compound; space group; method; L*; colour parameter a*; b* coordinate in CIELAB colour space; metric chroma C*_ab
BaLaZn2Ge2; P-3m1, No. 164; r2SCAN; 72; 6; 5; 7
LiPtBi2; P-3m1, No. 164; r2SCAN; 84; -2; 5; 5
Hf4C2O; C2/m, No. 12; r2SCAN; 73; 0.00; 7; 7
BaAuSe2; P4mm, No. 99; r2SCAN+rVV10; 67; -5; 11; 12